With HSE, we obtain for ordered Ba0.5Sr0.5CuSi2 (#38) (1:1 superlattice) an average DOS within approximately ±0.4 eV of the Fermi level of 0.288 states/eV per atom.
Calculations on Y substituting for In in AuIn2 (Fm-3m) (1 in 16) with WC yield an average DOS within approximately ±0.4 eV of the Fermi level of 0.364 states/eV per atom.
Calculations on Nb2S3 (C2/m) with SCAN+rVV10 yield an average DOS within approximately ±0.4 eV of the Fermi level of 0.374 states/eV per atom.
Calculations on the Zr(Hf) defect in HfGe2 (#15) (sublattice concentration 1/10) with r²SCAN yield an average DOS within approximately ±0.4 eV of the Fermi level of 0.269 states/eV per atom.
With r²SCAN, we obtain for Au substituting for Pd in PdNi7 (P4/mmm) (25% Au) an average DOS within approximately ±0.4 eV of the Fermi level of 1.179 states/eV per atom, a spin polarization around the Fermi energy of -74.94 %, a total spin magnetic moment of the cell of 21.63 μB and a largest on-site spin moment of 0.821 μB.
With r2SCAN+SOC, we obtain for the Bi(Sn) defect in ζ-Sn3Cu10 (#176) (sublattice concentration 1/6) an average DOS within approximately ±0.4 eV of the Fermi level of 0.237 states/eV per atom.
With GGA-PBEsol, we obtain for the In(Al) defect (2-fold site) in Al5Fe (#140) (sublattice concentration 1/40) an average DOS within approximately ±0.4 eV of the Fermi level of 0.615 states/eV per atom.
With r²SCAN, we obtain for a neutral S-on-Cu antisite in Cu2Cr3SbS8 (R-3m) (28-atom cell) an average DOS within approximately ±0.4 eV of the Fermi level of 0.255 states/eV per atom, a spin polarization around the Fermi energy of 19.20 %, a total spin magnetic moment of the cell of 15.98 μB and a largest on-site spin moment of 2.789 μB.
Calculations on ordered WMo2TiSe7.5S0.5 (#1) with r²SCAN yield an average DOS within approximately ±0.4 eV of the Fermi level of 0.325 states/eV per atom.
With HSE, we obtain for the Ag(Ni) defect (5-fold site) in Ni3PtLa2As4 (#21) (sublattice concentration 1/9) an average DOS within approximately ±0.4 eV of the Fermi level of 0.309 states/eV per atom.
Calculations on the In(Sn) defect in Sn3PtIr2La3 (#157) (sublattice concentration 1/9) with r2SCAN+SOC yield an average DOS within approximately ±0.4 eV of the Fermi level of 0.491 states/eV per atom.
Calculations on PdNiCo4Zr4 (#47) (1:1 superlattice) with GGA-PBEsol yield an average DOS within approximately ±0.4 eV of the Fermi level of 1.062 states/eV per atom.